{"compound": "rhombohedral HgPb3S3Se", "space_group": "R3m", "method": "SevenNet-l3i5 (machine-learned potential)", "conventional cell volume (hexagonal axes, 24 atoms) [Å³]": 631.8, "volume per atom [Å³]": 26.33}
{"compound": "tetragonal Ag-Pt compound Ag5Pt2", "space_group": "I4/mmm", "method": "HSE06", "conventional cell volume [Å³]": 234.9, "number of formula units Z": 2}
{"compound": "orthorhombic Lu(OH)F2", "space_group": "Pnma", "method": "r2SCAN", "conventional cell volume (Z = 4) [Å³]": 206.2}
{"compound": "tetragonal ThIr2Si2 (thorium iridium silicide)", "space_group": "P4/nmm", "method": "PBEsol", "conventional cell volume (10 atoms) [Å³]": 170.2}
{"compound": "orthorhombic Mg-Rh-In compound MgRh3In2", "space_group": "Cmmm", "method": "r2SCAN", "conventional cell volume [Å³]": 380.9, "number of formula units Z": 4}
{"compound": "rhombohedral Cs3Be2F8 (cesium beryllium fluoride)", "space_group": "R-3m", "method": "r2SCAN", "conventional cell volume (hexagonal axes) [Å³]": 711.8, "number of atoms in the cell": 39}
{"compound": "hexagonal Rb3LuGe2O7", "space_group": "P63/mmc", "method": "r2SCANh", "conventional cell volume (26 atoms) [Å³]": 445.1}
{"compound": "La2MoO6", "space_group": "I-42m", "method": "r2SCAN", "conventional cell volume [Å³]": 298.1, "number of atoms in the cell": 18, "volume per atom [Å³]": 16.56}
{"compound": "tetragonal Ag2WS4 (silver tungsten sulfide)", "space_group": "I-42m", "method": "HSE06", "conventional cell volume [Å³]": 401.2, "number of atoms in the cell": 14}
{"compound": "tetragonal Th-Ni compound ThNi2", "space_group": "I41/amd", "method": "r2SCAN", "conventional cell volume (12 atoms) [Å³]": 217.4}
{"compound": "tetragonal SrCaSO", "space_group": "I41md", "method": "vdW-DF-C09", "conventional cell volume (Z = 4) [Å³]": 324.1}
{"compound": "cubic perovskite PbSnO3", "space_group": "Pm-3m", "method": "PBEsol", "conventional cell volume [Å³]": 67.91, "number of formula units Z": 1}